First-principles data

formula  symmetry  method  remark  result
RuLa2LiO6  P21/c  SevenNet-l3i5 (machine-learned potential)  -  volume of the conventional unit cell (20 atoms) 254.7 Å³; volume per atom 12.73 Å³
Ni2WO6  Pc  r2SCAN+U  -  volume of the conventional unit cell (Z = 8) 736.6 Å³
CuAuPt4  P4/mmm  EAM (force field)  -  volume of the conventional unit cell (6 atoms) 88.20 Å³
chalcopyrite CuBS2  -  r2SCAN+rVV10  -  volume of the conventional unit cell 222.9 Å³; number of atoms in the cell 16
Sc2Pt2O7  Fd-3m  DFT-r2SCAN  -  volume of the conventional unit cell (Z = 8) 958.3 Å³
Be2Th3Si3F  P-62m  DFT-r2SCAN  -  volume of the conventional unit cell 180.5 Å³; number of atoms in the cell 9
Al2GaC  P63/mmc  DFT-r2SCAN  -  volume of the conventional unit cell 106.5 Å³; number of atoms in the cell 8; volume per atom 13.31 Å³
Mn4PdAg  P4/mmm  DFT-r2SCAN  -  volume of the conventional unit cell (Z = 1) 91.38 Å³
K2TaNbO6  Fm-3m  DFT (LDA)  -  volume of the conventional unit cell 496.6 Å³; number of atoms in the cell 40
MgZnTeSe  R3m  DFT-HSE06  -  volume of the conventional unit cell (hexagonal axes) 1332 Å³; number of formula units Z 12
Ga3Co2Sc  Cmcm  WC  -  volume of the conventional unit cell (Z = 4) 348.3 Å³; volume per atom 14.51 Å³
PtCaSi  P4/nmm  DFT-PBEsol  -  volume of the conventional unit cell (Z = 2) 119.6 Å³; volume per atom 19.94 Å³
GaAu2La  P63/mmc  DFT-r2SCAN  -  volume of the conventional unit cell 179.2 Å³; number of atoms in the cell 8
Cu2AuPd2  Cmcm  EAM (force field)  doubtful: it relaxed to a cell whose proportions differ from the given one's by over 8%  volume of the conventional unit cell (20 atoms) 282.8 Å³; volume per atom 14.14 Å³
Y2AgHg  Fm-3m  DFT-r2SCAN  -  volume of the conventional unit cell 393.8 Å³; number of atoms in the cell 16
NiAuCu2Sn8  I4/mmm  DFT-PBEsol  -  volume of the conventional unit cell 530.2 Å³; number of atoms in the cell 24; volume per atom 22.09 Å³